Compound	Symmetry	Theory	Result	lab value
gallium antimonate (GaSbO4)	P21/c	r²SCAN+rVV10	density 6.59 g/cm³; energy above competing phases -102 meV/atom; cohesive energy 4.74 eV/atom	GaSbO4 (tetragonal, P42/mnm): density 6.57 g/cm³ (powder, from lattice parameters, X-ray density)
bismuth(III) sulfide (Bi2S3)	R-3m	r²SCAN+rVV10	density 6.52 g/cm³; cohesive energy 3.29 eV/atom	Bi2S3 (Pnma): density 6.82 g/cm³, cohesive energy 1393.7 kJ/mol (298 K, standard enthalpy of atomisation)